Li₂ZnAl in F4̄3m, no. 216 was studied in PBE, where its net magnetic moment equals 0.00 μB/formula unit.

Within r2SCAN, Hf₂Re₄Si₅ in Ibam, no. 72 is found to have a total spin moment per formula unit of 0.00 μB.

HfZrSe₄ in P2/m, no. 10 was studied in rev-vdW-DF2, where its total magnetic moment per formula unit equals 0.00 μB.

Within r2SCAN, CaLuRu4Ge4 in P4/mmm is found to have a net magnetic moment of 0.00 μB per formula unit.

CaY₂CrFe₂C₆ in Amm2, no. 38 was studied in r2SCAN, where its magnetic moment equals 5.39 μB per formula unit.

NaHoF₄ in P4/nbm, no. 125 was studied in r2SCAN0 (remark: 4f moments left out), where its total magnetization equals 0.00 μB per formula unit.

La2ScFeO6 in P4/mmm was studied in PBE (remark: another spin order may be lower), where its net moment per formula unit equals 2.36 μB.

Within r2SCAN, VMn₂Co₃As₃ in Amm2, no. 38 is found to have a total magnetic moment of 0.00 μB/formula unit.

Hf₂TiMnAl₃ in P6mm, no. 183 was studied in LDA+SOC (remark: another spin order may be lower), where its total magnetic moment per formula unit equals 1.35 μB.

Within r2SCAN, VCr₂B₄ in Immm, no. 71 is found to have a magnetic moment of 0.00 μB per formula unit.

Within PBE+U, NaCo₂BiO₆ in P4mm, no. 99 is found to have a net moment of 0.00 μB/formula unit.

Within r2SCAN+rVV10, AuRhGe₂S₆ in C2/c, no. 15 is found to have a magnetic moment per formula unit of 0.00 μB.

LiLaO₂ in I4₁/amd, no. 141 was studied in r2SCAN+rVV10, where its magnetic moment equals 0.00 μB per formula unit.

Within r2SCAN+U, MgMoO₃ in Cc, no. 9 is found to have a total magnetic moment per formula unit of 2.0 μB.

Within r2SCAN+U+rVV10, Cs4CuSb2Cl12 in C2/m is found to have a total magnetic moment of 0.00 μB per formula unit.

Ba₃LaV₄O₁₂ in Im3̄m, no. 229 was studied in r2SCAN, where its net moment equals 0.00 μB/formula unit.

CaCuBO₃ in P2₁/m, no. 11 was studied in r2SCAN+rVV10, where its magnetic moment per formula unit equals 0.00 μB.

PtAlP in F-43m was studied in r2SCAN, where its magnetic moment equals 0.00 μB per formula unit.

Co₃InSn₂ in P6/mmm, no. 191 was studied in r2SCAN, where its net magnetic moment equals 0.00 μB/formula unit.

Cr4Fe in I4/m was studied in PBEsol (remark: another spin order may be lower), where its total magnetic moment equals 1.59 μB per formula unit.

CaSn in P4/mmm, no. 123 was studied in r2SCAN, where its total spin moment equals 0.00 μB/formula unit.

Within r2SCAN, TaTc in Pm3̄m, no. 221 is found to have a total spin moment of 0.00 μB per formula unit.

Within r2SCAN+rVV10, K₄LiPa₃Se₈ in R3̄m, no. 166 is found to have a total magnetic moment per formula unit of 4.0 μ_B.

Within HSE12, CsVI₃ in P6₃/mmc, no. 194 (remark: not the ground state) is found to have a magnetic moment per formula unit of 3.0 μB.